Calculated properties

V₃AlC₂ (P6₃/mmc)
functional: r2SCAN meta-GGA
(1/ρ)(dρ/dT) at room temperature: 0.51 % per K
ρ(77 K): 1.1 μΩ cm
resistivity of a 8 nm nanowire along the most favorable of the three axes at room temperature: 29 μΩ cm
current-weighted average electron MFP ⟨ℓ⟩ at room temperature: 6.9 nm
τ_Drude (300 K): 18 fs
electronic thermal conductivity from the Wiedemann–Franz law at room temperature: 31 W/(m K)

C14 SrMg₂ (P6₃/mmc)
functional: r2SCAN meta-GGA
(1/ρ)(dρ/dT) at room temperature: 0.36 % per K
ρ(77 K): 3.7 μΩ cm
current-weighted average electron MFP ⟨ℓ⟩ at room temperature: 10 nm
τ_Drude (300 K): 17 fs
electronic thermal conductivity from the Wiedemann–Franz law at room temperature: 32 W/(m K)
ħω_p: 3.6 eV

Ca₅Pd₂ (C2/c)
functional: r2SCAN meta-GGA
(1/ρ)(dρ/dT) at room temperature: 0.35 % per K
ρ(77 K): 5.4 μΩ cm
resistivity of a 8 nm nanowire along the most favorable of the three axes at room temperature: 49 μΩ cm
current-weighted average electron MFP ⟨ℓ⟩ at room temperature: 11 nm
τ_Drude (300 K): 24 fs
electronic thermal conductivity from the Wiedemann–Franz law at room temperature: 27 W/(m K)

La₃S₄ (I4̄3d)
functional: r2SCAN meta-GGA
(1/ρ)(dρ/dT) at room temperature: 0.35 % per K
ρ(77 K): 67 μΩ cm
resistivity of a 8 nm nanowire along the most favorable of the three axes at room temperature: 380 μΩ cm
current-weighted average electron MFP ⟨ℓ⟩ at room temperature: 0.82 nm
τ_Drude (300 K): 3.1 fs
electronic thermal conductivity from the Wiedemann–Franz law at room temperature: 2.1 W/(m K)

YRhSn (P-62m)
functional: PBEsol+SOC
(1/ρ)(dρ/dT) at room temperature: 0.34 % per K
ρ(77 K): 14 μΩ cm
resistivity of a 8 nm nanowire along the most favorable of the three axes at room temperature: 58 μΩ cm
current-weighted average electron MFP ⟨ℓ⟩ at room temperature: 4.5 nm
τ_Drude (300 K): 7.6 fs
electronic thermal conductivity from the Wiedemann–Franz law at room temperature: 11 W/(m K)

Sr2Ir (Fm-3m)
functional: r2SCAN meta-GGA
(1/ρ)(dρ/dT) at room temperature: 0.34 % per K
ρ(77 K): 9.5 μΩ cm
resistivity of a 8 nm nanowire along the most favorable of the three axes at room temperature: 56 μΩ cm
current-weighted average electron MFP ⟨ℓ⟩ at room temperature: 4.5 nm
τ_Drude (300 K): 9.9 fs
electronic thermal conductivity from the Wiedemann–Franz law at room temperature: 17 W/(m K)

Hf₂GaN (P6₃/mmc)
functional: r2SCAN meta-GGA
(1/ρ)(dρ/dT) at room temperature: 0.38 % per K
ρ(77 K): 3.6 μΩ cm
resistivity of a 8 nm nanowire along the most favorable of the three axes at room temperature: 36 μΩ cm
current-weighted average electron MFP ⟨ℓ⟩ at room temperature: 7.7 nm
τ_Drude (300 K): 11 fs
electronic thermal conductivity from the Wiedemann–Franz law at room temperature: 33 W/(m K)

Cr3Si-type Mo₃Si
functional: r2SCAN meta-GGA
(1/ρ)(dρ/dT) at room temperature: 0.39 % per K
ρ(77 K): 1.3 μΩ cm
resistivity of a 8 nm nanowire along the most favorable of the three axes at room temperature: 26 μΩ cm
current-weighted average electron MFP ⟨ℓ⟩ at room temperature: 7.6 nm
τ_Drude (300 K): 11 fs
electronic thermal conductivity from the Wiedemann–Franz law at room temperature: 56 W/(m K)